Simulation summary

[r²SCAN] ZrNbSn in I4/mmm, +2% biaxial strain in the (110) plane: ε_⊥ (normal to the (110) plane) = -0.737 %